TiNiRhSn intermetallic (#216); r²SCAN; plasma frequency: 3.29 eV; rms Fermi velocity: 2.69 ×10⁵ m/s; resistivity times mean free path: 12.7 ×10⁻¹⁶ Ω m²